AlI3 (P21/c) by r2SCAN+rVV10 -> formation energy relative to the convex hull 0.0 meV per atom, cohesive energy of the solid 2.76 eV/atom, ρ_calc 4.13 g/cm3, ΔHf (incl. SOC) -0.718 eV/atom; vs lab value: cohesive energy = 2.46 eV per atom (heats of formation), density = 3.95 g/cm³ (printed as specific gravity), formation enthalpy = -72.8 kcal/mol (298 K)
rock salt AgBr by r2SCAN -> formation energy relative to the convex hull 0.0 meV per atom, cohesive energy of the solid 2.56 eV/atom, ρ_calc 6.44 g/cm3; vs lab value: cohesive energy = 118.7 kcal/mol (NaCl type), density = 6.473 g/cm³ (rock-salt)
Cs5O6Pu (C2/m) by r2SCAN+U -> formation energy relative to the convex hull 0.0 meV per atom, ρ_calc 5.91 g/cm3
AgCr2O8Rb3 (P-3m1) by r2SCAN -> formation energy relative to the convex hull 0.0 meV per atom, cohesive energy of the solid 4.40 eV/atom, ρ_calc 4.16 g/cm3
C18H8N2 (P2_1/c) by r2SCAN+rVV10 -> formation energy relative to the convex hull 477 meV per atom, cohesive energy of the solid 5.62 eV/atom, ρ_calc 1.35 g/cm3
Ca3H10Rb4 (I4/mmm) by r2SCAN -> formation energy relative to the convex hull 7 meV per atom, cohesive energy of the solid 2.39 eV/atom, ρ_calc 2.36 g/cm3
I8Mn2Pb (C2/m) by r2SCAN+U+rVV10 -> formation energy relative to the convex hull 127 meV per atom, ρ_calc 4.50 g/cm3, ΔHf (incl. SOC) -0.503 eV/atom
Ca2I2Po (P-3m1) by r2SCAN+rVV10 -> formation energy relative to the convex hull 5 meV per atom, cohesive energy of the solid 3.71 eV/atom, ρ_calc 4.73 g/cm3, ΔHf (incl. SOC) -1.700 eV/atom
orthorhombic LaO3Yb (Pnma) by r2SCAN -> formation energy relative to the convex hull 0.0 meV per atom, cohesive energy of the solid 6.47 eV/atom, ρ_calc 8.10 g/cm3, ΔHf (incl. SOC) -3.602 eV/atom
CuF6K (C2/m) by r2SCAN -> formation energy relative to the convex hull 45 meV per atom, cohesive energy of the solid 2.88 eV/atom, ρ_calc 3.18 g/cm3
Ba4Cu2O7 (P2_1/c) by r2SCAN -> formation energy relative to the convex hull 0.0 meV per atom, cohesive energy of the solid 4.87 eV/atom, ρ_calc 6.28 g/cm3
MgSn5Br12 (C2/m) by r2SCAN+rVV10 -> formation energy relative to the convex hull 50 meV per atom, cohesive energy of the solid 2.98 eV/atom, ρ_calc 4.47 g/cm3, ΔHf (incl. SOC) -0.918 eV/atom